First-principles data

Formula & Symmetry & System & Theory & Result \\
\hline
ZnBe$_2$I$_4$Br$_2$ & Ibam, #72 & - & r2SCAN & minimum eigenvalue of the hole effective-mass tensor 1.01 m0; effective hole mass m$_h$* along the direction of largest mass 33.67 m0; hole density-of-states effective mass 9.33 m0; energy separation between the highest and second-highest valence bands at the VBM k-point 0.17 eV; minimum energy spacing between the highest and second-highest valence bands near the band edge 0.00 eV; energy separation between the VBM and the opposite-spin valence band edge 0.00 eV \\
Mn5TiN4 & P4/mmm & - & r2SCAN & cell volume per atom 10.6 Å^3/atom \\
AmCl$_3$ & P6$_3$/m, #176 & - & r2SCAN & theoretical E$_g$ 0.39 eV \\
Hf$_2$N$_2$Se & P6$_3$/mmc, #194 & - & r2SCAN & CBM effective mass 0.44 m0 \\
TlNiTiTe$_3$ & P2$_1$/m, #11 & - & r²SCAN+rVV10 & cell volume per atom 26.1 Å^3/atom \\
SbBN$_2$ & P-3m1, #164 & - & rev-vdW-DF2 & theoretical E$_g$ 1.52 eV \\
SrNbF6 & Fm-3m & - & r2SCAN & ΔH$_f$ -3.62 eV/atom \\
Nb$_5$VSn$_2$ & P-4m2, #115 & spin-paired calculation & PBE & ρ 8.55 g/cm3; energy of cohesion 5.97 eV/atom; D(E$_F$) 1.83 per eV per atom \\